DFT results

SiH₂Br₂ in C2/c by rVV10 => unit cell volume (40 atoms) 863.5 Å³